First-principles data

Ca2Ir3Sn in R-3m was studied in MACE-MPA-0 (machine-learned potential), where its volume equals 19.4 Å³ per atom. Within r2SCAN+rVV10 with HSE06 band edges, Se_Zn in MgZnSe2 in I-42d (remark: further charges may be stable) is found to have a number of singly occupied orbitals in the +2 charge state of 0.00, a number of singly occupied orbitals in the +1 charge state of 1, a number of singly occupied orbitals in the 0 charge state of 0.00 and a number of singly occupied orbitals in the -2 charge state of 0.00. SrMg2Hg2 in I4/mmm (+0.8% biaxial strain in the (100) plane) was studied in HISS, where its average DOS within approximately ±0.2 eV of the Fermi level equals 0.487 states/eV per atom. CsNaGe2 in P2_1/c was studied in r2SCAN, where its ΔHf equals -0.28 eV per atom.